DFT results

formula, space group, functional, remark, result
CoNiB, "P4/mbm, no. 127", DFT-r2SCAN, -, cell volume 102.8 Å³; number of atoms in the cell 12; volume per atom 8.570 Å³
Si3Cl8, "F-43c, no. 219", r2SCAN+rVV10, -, cell volume 4884 Å³; number of atoms in the cell 176
GdN, Fm-3m, HSE06+D3, -, cell volume 118.8 Å³; number of atoms in the cell 8; volume per atom 14.85 Å³
VHg2, "I4/mmm, no. 139", DFT-r2SCAN, doubtful: it relaxed to a cell whose proportions differ from the given one's by over 8%, cell volume (6 atoms) 118.5 Å³; volume per atom 19.75 Å³
SrInBr2Cl, "P21/m, no. 11", r2SCAN+rVV10, -, cell volume 330.2 Å³; number of formula units Z 2
Pb2SeTe, P4/nmm, MS-PBEl, -, cell volume 257.1 Å³; number of formula units Z 2
Li3MoS3F3, "R3, no. 146", DFT-HSE06, -, "cell volume (hexagonal axes, 30 atoms) 462.1 Å³"
TiNiIrSn, "I-4m2, no. 119", DFT-r2SCAN, -, cell volume (Z = 2) 120.9 Å³; volume per atom 15.11 Å³
InGa2P3, "Imm2, no. 44", PET-MAD-S 1.6 (machine-learned potential), -, cell volume (12 atoms) 263.2 Å³; volume per atom 21.93 Å³
InGaNAs, Pmm2, PET-OMat-S (machine-learned potential), -, cell volume 77.87 Å³; number of atoms in the cell 4; volume per atom 19.47 Å³
MnPb, "P213, no. 198", rev-vdW-DF2, -, cell volume 160.3 Å³; number of formula units Z 4; volume per atom 20.03 Å³
SrF3, "Cmcm, no. 63", DFT-r2SCAN, -, cell volume (Z = 4) 229.6 Å³